crystal, functional, remark, result
Ti5Si4(001)/LuPd(100) interface, r²SCAN+rVV10, -, work of separation 3.26 J/m²; shortest distance across 2.34 Å; contact potential -0.147 eV
Bi12GeO20(100)/HfO2(001) [Pbca] interface, r²SCAN+rVV10, -, work of separation 1.60 J/m²; shortest distance across 2.01 Å; interface dipole -2.45 eV
TaNi2(001)/HoTe(100) interface, r²SCAN+rVV10, -, work of separation 2.24 J/m²; shortest distance across 2.64 Å; contact potential 1.81 eV
AlAs(110)/BP(110) interface, r²SCAN+rVV10, -, work of separation 1.62 J/m²; shortest distance across 2.07 Å; interface dipole -1.01 eV
Bi4Te3(10-14)/cubic CdSe(111)A interface, r²SCAN+rVV10, -, work of separation 0.45 J/m²; shortest distance across 2.96 Å; interface dipole -0.14 eV
F-43m AlP(110) on Fm-3m BaF2(111), r²SCAN+rVV10, -, work of separation 1.10 J/m²; shortest distance across 1.79 Å; interface dipole 2.60 eV
"P63/mmc GaS(0001) on P63/mmc MoTe2(0001), fit 2", r²SCAN+rVV10, -, work of separation 0.248 J/m²; shortest distance across 3.67 Å; interface dipole -0.0297 eV
Mo(100)/ZnF2(100) interface, r²SCAN+rVV10, this method failed a lab check: work of separation, work of separation 1.95 J/m²
InGaSb2(100) [zincblende (110)]/Sb2Te3(0001) interface, r²SCAN+rVV10, -, work of separation 0.237 J/m²; shortest distance across 3.35 Å
P42/mmc PtS(101) on P212121 ZnO2H2(001), r²SCAN+rVV10, -, work of separation 1.31 J/m²; shortest distance across 2.05 Å; interface dipole -0.331 eV
Ga2AsP(100) [zincblende (110)]/SrUO4(11-20) interface, r²SCAN+rVV10, -, work of separation 1.29 J/m²; shortest distance across 1.89 Å
Hf3Si2(100)/SrNb2O6(101) interface, r²SCAN+rVV10, this method failed a lab check: work of separation, work of separation 2.69 J/m²
YPd3(100)/Pb2ZrTiO6(110) [perovskite (100)] interface, r²SCAN+rVV10, this method failed a lab check: work of separation, work of separation 2.37 J/m²
SrF2(111)/CaZn2As2(0001) interface, r²SCAN+rVV10, -, work of separation 0.881 J/m²; shortest distance across 2.13 Å; interface dipole -1.49 eV
interface between TiN(001) and fluorite-structured ThO2(111), r²SCAN+rVV10, this method failed a lab check: a work of adhesion's change between two substrates, work of separation 0.78 J/m²; work of adhesion (at most twice the metal's surface energy) 0.78 J/m²; contact angle 124 degrees
Ag(111)/SrH2(001) interface, r²SCAN+rVV10, this method failed a lab check: work of separation, work of separation 0.890 J/m²
Ir(100)/Mo2N(001) interface, r²SCAN+rVV10, -, work of separation 4.79 J/m²; shortest distance across 2.14 Å; contact potential 1.96 eV
I-42d CdGeAs2(101) on P63/mmc WSe2(0001), r²SCAN+rVV10, -, work of separation 0.223 J/m²; shortest distance across 3.22 Å; interface dipole 0.0881 eV
Au(100)/NdS2(100) interface, r²SCAN+rVV10, this method failed a lab check: work of separation, work of separation 1.10 J/m²
ScPt(111)/hexagonal MoTe2(0001) interface, r²SCAN+rVV10, this method failed a lab check: work of separation, work of separation 0.986 J/m²
"I41/amd Sn(100) on Pnma TiB(210), fit 4", r²SCAN+rVV10, -, work of separation 2.28 J/m²; shortest distance across 2.32 Å; contact potential -0.143 eV
PrH2(110)/Cu15Si4(110) interface, r²SCAN+rVV10, -, work of separation 2.13 J/m²; shortest distance across 1.65 Å; contact potential -2.56 eV
"Zr(0001)/ZrB12(100) interface, fit 2", r²SCAN+rVV10, -, work of separation 4.92 J/m²; shortest distance across 2.22 Å; contact potential -0.483 eV
Ta(100)/MgTi2O5(001) interface, r²SCAN+rVV10, this method failed a lab check: work of separation, work of separation 2.40 J/m²
LaSb(100)/PdCoO2(01-12) interface, r²SCAN+rVV10, -, work of separation 1.63 J/m²; shortest distance across 2.19 Å; contact potential -1.19 eV
"Ta2C(01-11)/Au(111) interface, fit 3", r²SCAN+rVV10, -, work of separation 2.86 J/m²; shortest distance across 2.51 Å; contact potential -0.667 eV
TiSi(001)/Ag2GeS3(100) interface, r²SCAN+rVV10, this method failed a lab check: work of separation, work of separation 1.62 J/m²
ScVO4(100)/TiO2(110) [P42/mnm] interface, r²SCAN+rVV10, -, work of separation 1.01 J/m²; shortest distance across 2.08 Å; interface dipole -0.0193 eV
Fm-3m K2SnCl6(100) on I4/mmm CaO2(001), r²SCAN+rVV10, -, work of separation 0.187 J/m²; shortest distance across 2.77 Å; interface dipole 0.0286 eV
ThTe(100)/ZnGa2Se4(100) interface, r²SCAN+rVV10, this method failed a lab check: work of separation, work of separation 2.77 J/m²
interface between Sb(0001) and pseudobrookite-structured Ta3N5(011), r²SCAN+rVV10, this method failed its lab check, work of separation 0.42 J/m²; work of adhesion (at most twice the metal's surface energy) 0.42 J/m²; contact angle 67 degrees
"I4/mmm In(101) on Pm-3m TaIr3(100), fit 2", r²SCAN+rVV10, -, work of separation 3.83 J/m²; shortest distance across 2.71 Å; contact potential -0.968 eV